Computed values

According to DFT-r2SCAN, CaMn$_2$Al$_9$ [P6/mmm, No. 191] has a log moment slope with log volume of 1.49 and a hydrostatic bulk modulus of 74.8 GPa.